crystal  space group  system  theory  result
Zr2IrGa3  P63/mmc  -  DFT-r2SCAN  G 84.1 GPa; modulus of elasticity in tension 214 GPa; ν 0.27; ρ_calc 9.67 g/cc; bulk modulus of elasticity 154 GPa; elastic anisotropy index Aᵁ 0.17
chalcopyrite MgSiAs2  -  (001) in-plane biaxial strain of -1.5%  DFT (LDA)  min. optical phonon freq. at Γ (imag. as negative) 69.26 1/cm